DFT results

Task: estimate the r2SCAN+D3(BJ)-ATM result for Mg2Pd3Ga in #164.
Answer: volume of the conventional unit cell (6 atoms) 89.82 Å³ and volume per atom 14.97 Å³

Q: What does DFT-r2SCAN give for CaHgGeSe3 in #174?
A: The volume of the conventional unit cell (Z = 1) is 189.0 Å³.

Q: What does DFT-HSE06 give for kesterite-type Cu2ZnSiTe4?
A: The volume of the conventional unit cell is 430.7 Å³, the number of formula units Z is 2 and the volume per atom is 26.92 Å³.

Task: estimate the rVV10 result for TiSb2O6F2 in #147.
Answer: volume of the conventional unit cell (11 atoms) 173.5 Å³